Computed values

When AgCu<sub>2</sub>Ga (P4/mmm, No. 123) is calculated with r²SCAN, the unit cell volume (Z = 1) is 55.00 Å³. We ran r²SCAN+rVV10 on Si<sub>2</sub>TeS (P2<sub>1</sub>/m, No. 11) and found that its volume of the unit cell is 197.9 Å³, its number of formula units Z is 2 and its volume per atom is 24.74 Å³. When Ba3MnTa2O9 (P-3m1) is calculated with r²SCAN+U, the cell volume (Z = 1) is 210.9 Å³. We ran r²SCAN on GaAl6P7 (R3m) and found that its unit cell volume (hexagonal axes, Z = 3) is 861.7 Å³ and its volume per atom is 20.52 Å³. We ran r²SCAN+rVV10 on ULa3Cs3S8 (R-3m) and found that its unit cell volume (hexagonal axes) is 1519 Å³, its number of formula units Z is 3 and its volume per atom is 33.76 Å³. When wurtsalt ZnZrN2 (P3m1) is calculated with HSE06+D3, the unit cell volume (4 atoms) is 47.60 Å³. We ran PET-MAD-S 1.6 (machine-learned potential) on TaVB<sub>2</sub> (Pm, No. 6) and found that its unit cell volume is 40.72 Å³ and its number of atoms in the cell is 4. When HfMnZn<sub>2</sub> (P2<sub>1</sub>, No. 4) is calculated with r²SCAN, the unit cell volume is 379.9 Å³ and the number of formula units Z is 6. When delafossite copper gallium oxide (R-3m, No. 166) is calculated with PET-OMat-S (machine-learned potential), the cell volume (hexagonal axes) is 136.6 Å³ and the number of atoms in the cell is 12. We ran PET-OMAD-S (machine-learned potential) on HfC (P63mc) and found that its cell volume is 115.8 Å³, its number of formula units Z is 4 and its volume per atom is 14.47 Å³. We ran HSEsol on ZnIBr (Pna2<sub>1</sub>, No. 33) and found that its cell volume V (Z = 4) is 410.8 Å³ and its volume per atom is 34.23 Å³. When Ag<sub>2</sub>InAsSe<sub>4</sub> (I-4, No. 82) is calculated with HSE06, the unit cell volume is 451.7 Å³ and the number of atoms in the cell is 16. When ThRhSn (P-62m, No. 189) is calculated with r²SCAN, the unit cell volume (9 atoms) is 203.1 Å³ and the volume per atom is 22.57 Å³. We ran GGA-PBEsol on ReIrP (F-43m, No. 216) and found that its conventional cell volume is 172.6 Å³ and its number of atoms in the cell is 12. We ran SCAN on ScIr2Hf (Fm-3m) and found that its volume of the conventional unit cell is 265.2 Å³, its number of formula units Z is 4 and its volume per atom is 16.58 Å³. When Zr<sub>4</sub>Ti<sub>4</sub>Ag<sub>3</sub>Hg (I4mm, No. 107) is calculated with GGA-PBEsol, the volume of the unit cell is 450.2 Å³, the number of formula units Z is 2 and the volume per atom is 18.76 Å³. When BiGaTa<sub>2</sub>Se<sub>8</sub> (P2, No. 3) is calculated with PBE+D3(BJ), the unit cell volume is 294.0 Å³ and the number of formula units Z is 1. When HfZrCl<sub>4</sub> (Pm, No. 6) is calculated with MACE-MPA-0+D3(BJ) (machine-learned potential) (remark: doubtful: it relaxed to a cell whose proportions differ from the given one's by over 8%), the cell volume V is 136.7 Å³ and the number of formula units Z is 1. We ran rSCAN on Cs<sub>2</sub>AgRhCl<sub>6</sub> (Fm-3m, No. 225) and found that its cell volume V (Z = 4) is 1049 Å³. We ran r²SCAN on Sr<sub>7</sub>SiN<sub>6</sub> (Pbcn, No. 60) and found that its conventional cell volume is 1025 Å³, its number of formula units Z is 4 and its volume per atom is 18.31 Å³. We ran SevenNet-l3i5 (machine-learned potential) on L21 ZrCo<sub>2</sub>Al and found that its unit cell volume (16 atoms) is 225.0 Å³. When CoPd<sub>2</sub>Ni (Pmmm, No. 47) is calculated with PET-OMat-S (machine-learned potential), the volume of the conventional unit cell (Z = 1) is 52.84 Å³. When ordered Ga<sub>0.25</sub>Al<sub>0.75</sub>Sb (I-42m, No. 121) is calculated with r²SCAN+rVV10, the conventional cell volume is 464.0 Å³ and the number of atoms in the cell is 16. When YFeGa<sub>2</sub> (Cmmm, No. 65) is calculated with r²SCAN, the unit-cell volume (16 atoms) is 299.0 Å³.